At the PET-OMat-S (machine-learned potential) level, AlPSe4 [I-4] shows a bulk modulus B of 15 GPa.